{"formula": "TiNbIn", "sg": "No. 107", "xc": "r²SCAN", "density of states within about 0.2 eV of the Fermi level [states/eV per atom]": 1.120, "mean Fermi velocity [10⁵ m/s]": 2.496, "Drude plasma energy (mean over directions) [eV]": 3.586, "Drude plasma energy (in the basal plane) [eV]": 4.006, "Drude plasma energy (along c) [eV]": 2.544, "resistivity times mean free path, ρλ (mean over directions) [10⁻¹⁶ Ω m²]": 11.31}
{"formula": "Al6Ge5", "sg": "No. 167", "xc": "HSE06", "energy of formation [eV/atom]": 0.03}
{"formula": "SrAg4P2", "sg": "No. 166", "xc": "r²SCAN", "elastic constant (C11) [GPa]": 131, "elastic constant (C12) [GPa]": 66.3, "elastic constant (C13) [GPa]": 41.9, "elastic constant (C33) [GPa]": 102, "elastic constant (C44) [GPa]": 22.0, "elastic constant (C14) [GPa]": 16.6}
{"formula": "Sr2MgUO6", "sg": "No. 14", "case": "hole self-trapping", "xc": "r²SCAN", "trapping energy [eV]": 0.44, "level above valence band [eV]": 1.09, "distortion energy [eV]": 0.65}
{"formula": "MgSiAsP", "sg": "I212121", "xc": "optB86b-vdW", "volume [Å³/atom]": 22.3}
{"formula": "fluorite-type radium fluoride", "xc": "r²SCAN", "electrons per atom (filled shells, F 2p)": 5.8, "band centre from the valence band top (filled shells, F 2p) [eV]": -0.57}
{"formula": "Tl3Y2USe6", "sg": "No. 12", "xc": "r2SCAN+rVV10", "hole mass (along b) [m_e]": 31, "hole mass (at 5° from a) [m_e]": 32}
{"formula": "FeCo5Al6 (010) surface", "sg": "No. 65", "case": "slab thickness = 12.0 Å", "xc": "r2SCAN+rVV10", "density of states within about 0.2 eV of the Fermi level [states/eV per atom]": 0.474}